Computed values

* Cr4NbZr (F-43m): r2SCAN meta-GGA average net Bader charge per Zr atom 1.38 e, average net Bader charge per Nb atom 0.64 e, average net Bader charge per Cr atom -0.50 e
* PuIn2FeO8 (Cmmm): r²SCAN+U average net Bader charge per Fe atom 1.96 e, average net Bader charge per In atom 2.02 e, average net Bader charge per Pu atom 2.79 e, average net Bader charge per O atom -1.10 e
* CuPd5Ni4 (P4/mmm): r2SCAN meta-GGA average net Bader charge per Ni atom 0.28 e, average net Bader charge per Pd atom -0.27 e, average net Bader charge per Cu atom 0.23 e
* HfRh4Zn3 (R-3m): r2SCAN meta-GGA average net Bader charge per Hf atom 1.75 e, average net Bader charge per Rh atom -0.73 e, average net Bader charge per Zn atom 0.39 e
* PuU3Tl4Se8 (R-3m): r²SCAN+rVV10 average net Bader charge per Tl atom 0.55 e, average net Bader charge per U atom 1.82 e, average net Bader charge per Pu atom 1.64 e, average net Bader charge per Se atom -1.16 e
* SnRbCl2F (P21/m): r²SCAN+rVV10 average net Bader charge per Rb atom 0.88 e, average net Bader charge per Sn atom 1.37 e, average net Bader charge per Cl atom -0.73 e, average net Bader charge per F atom -0.80 e
* Cu3Ti3N (Fd-3m): r2SCAN meta-GGA average net Bader charge per Ti atom 1.39 e, average net Bader charge per Cu atom -0.74 e, average net Bader charge per N atom -1.93 e
* Y2WO6 (P42/mnm): r2SCAN meta-GGA average net Bader charge per Y atom 2.28 e, average net Bader charge per W atom 3.20 e, average net Bader charge per O atom -1.29 e
* weberite-type NbGd3O7 (Cmcm): r2SCAN meta-GGA average net Bader charge per Gd atom 2.18 e, average net Bader charge per Nb atom 2.88 e, average net Bader charge per O atom -1.35 e
* Bi8Tl2S13 (C2/m): r²SCAN+rVV10 average net Bader charge per Tl atom 0.65 e, average net Bader charge per Bi atom 1.35 e, average net Bader charge per S atom -0.93 e
* C18H34N4O10U (P-1): r²SCAN+rVV10 average net Bader charge per N atom -0.19 e, average net Bader charge per H atom 0.03 e, average net Bader charge per U atom 3.06 e, average net Bader charge per C atom 0.23 e, average net Bader charge per O atom -0.76 e
* Pt3FeCa2Ge4 (P-4m2): r2SCAN meta-GGA average net Bader charge per Ca atom 1.45 e, average net Bader charge per Fe atom 0.36 e, average net Bader charge per Pt atom -1.25 e, average net Bader charge per Ge atom 0.12 e
* AuNb2Ti (P4/mmm): r2SCAN meta-GGA average net Bader charge per Ti atom 1.27 e, average net Bader charge per Nb atom 0.31 e, average net Bader charge per Au atom -1.89 e
* GaInIrSr (R3m): r2SCAN meta-GGA average net Bader charge per Sr atom 1.39 e, average net Bader charge per Ir atom -1.54 e, average net Bader charge per In atom 0.01 e, average net Bader charge per Ga atom 0.15 e
* C13H14O3S (P-1): r²SCAN+rVV10 average net Bader charge per C atom 0.18 e, average net Bader charge per H atom 0.09 e, average net Bader charge per O atom -1.21 e, average net Bader charge per S atom 0.08 e
* Y3SBr7 (P3m1): r²SCAN+rVV10 average net Bader charge per Y atom 2.07 e, average net Bader charge per S atom -1.26 e, average net Bader charge per Br atom -0.71 e
* Ag2Te3S (Cc): r²SCAN+rVV10 average net Bader charge per Ag atom 0.26 e, average net Bader charge per Te atom 0.05 e, average net Bader charge per S atom -0.69 e
* Mn12Zn4CN3 (P4/mmm): r2SCAN meta-GGA average net Bader charge per Mn atom 0.72 e, average net Bader charge per Zn atom -0.46 e, average net Bader charge per C atom -1.68 e, average net Bader charge per N atom -1.69 e
* Pd2Ni2Ti2ZrAs4 (Pm): r2SCAN meta-GGA average net Bader charge per Zr atom 1.60 e, average net Bader charge per Ti atom 1.46 e, average net Bader charge per Ni atom -0.12 e, average net Bader charge per Pd atom -0.46 e, average net Bader charge per As atom -0.84 e
* CrCoLa2O6 (P21/c): r²SCAN+U average net Bader charge per La atom 2.15 e, average net Bader charge per Co atom 1.56 e, average net Bader charge per Cr atom 1.85 e, average net Bader charge per O atom -1.28 e
* CoY5Te2 (Pnma): r²SCAN+rVV10 average net Bader charge per Y atom 1.24 e, average net Bader charge per Co atom -2.70 e, average net Bader charge per Te atom -1.75 e
* La5ScMg2 (I4/mmm): r2SCAN meta-GGA average net Bader charge per La atom 0.27 e, average net Bader charge per Sc atom -0.36 e, average net Bader charge per Mg atom -0.50 e
* TlK2RbBr6 (R3): r²SCAN+rVV10 average net Bader charge per Rb atom 0.84 e, average net Bader charge per K atom 0.86 e, average net Bader charge per Tl atom 1.19 e, average net Bader charge per Br atom -0.62 e
* RhAlCdO4 (P4122): r2SCAN meta-GGA average net Bader charge per Cd atom 1.29 e, average net Bader charge per Al atom 2.58 e, average net Bader charge per Rh atom 1.31 e, average net Bader charge per O atom -1.29 e